DFT results

Cd(VO)2(PO4)2 (Fdd2, No. 43); Meep, on r2SCAN+U with the gap of HSE06; wire grid polarizer contrast ratio at 193 nm: 24.5 dB; transmission of the wire grid at 193 nm: 33 %
ErMgPd (P-62m, No. 189); Meep, on r2SCAN; wire grid polarizer contrast ratio at 193 nm: 11.4 dB; transmission of the wire grid at 193 nm: 24 %